First-principles data

According to AMSET without the carriers' screening of phonons (r2SCAN's bands fitted to HSE06's, with spin-orbit coupling), chalcopyrite CuGaS2 (space group I-42d) (temperature: 600, bands: hse06, carriers: electrons, doping: 19) has a thermoelectric power from AMSET for 10¹⁹ electrons/cm³ at 600 K of -192 μV K⁻¹, a maximum n-type power factor at 600 K (AMSET) of 6.2 μW/(cm K²), a (S²σ)_max along the best-performing axis (n-type, T = 600 K, AMSET) of 6.2 μW/(cm K²), an AMSET n-type PF_best/PF_worst at 600 K and the optimal doping for the best axis of 1.0 and a maximum figure of merit zT under electron doping at 600 K using an assumed lattice thermal conductivity of 0.30.